First-principles data

According to r²SCAN+rVV10, Fm-3m Ag(110) on I-42d ZnSiAs2(101) (remark: this method failed a lab check: work of separation) has a work of separation per unit area of 1.04 J/m^2.